Calculated properties

sodium uranium fluoride (NaUF6) (R-3)
functional: r²SCAN+rVV10
conventional cell volume (hexagonal axes): 372.0 Å³
number of formula units Z: 3

barium calcium titanium oxide (BaCaTi2O6) (P4/mmm)
functional: MACE-MPA-0 (machine-learned potential)
conventional cell volume (10 atoms): 124.2 Å³

TaNb2Ge2 (P4/mbm)
functional: PBEsol
conventional cell volume: 163.1 Å³
number of formula units Z: 2

ZrSi5C4Ge2 (Pmm2)
functional: PET-OMat-S (machine-learned potential)
conventional cell volume (12 atoms): 174.3 Å³

intermetallic MnPd2 (Fmmm)
functional: r²SCAN
conventional cell volume: 177.9 Å³
number of atoms in the cell: 12

B4N2AsP (P1)
functional: GFN1-xTB (tight binding)
conventional cell volume (Z = 1): 81.68 Å³

calcium lanthanum yttrium carbide (CaLa3Y4C16) (I4mm)
functional: r²SCAN
conventional cell volume: 738.2 Å³
number of formula units Z: 2

In (Pm-3m)
functional: SevenNet-l3i5 (machine-learned potential)
conventional cell volume (1 atom): 29.43 Å³
volume per atom: 29.43 Å³

intermetallic TiCo4Al3 (P4/mmm)
functional: PBEsol
conventional cell volume (Z = 1): 92.77 Å³

Cd2Zn5O7 (R3m)
functional: PBEsol
conventional cell volume (hexagonal axes): 540.4 Å³
number of formula units Z: 3

zirconium molybdenum cobalt silicide (Zr3Mo2Co2Si2) (Amm2)
functional: r²SCAN
conventional cell volume (18 atoms): 292.9 Å³
volume per atom: 16.27 Å³

sodium lithium aluminum hydride (Na2LiAlH6) (P21/c)
functional: PBEsol
conventional cell volume: 193.8 Å³
number of atoms in the cell: 20
volume per atom: 9.690 Å³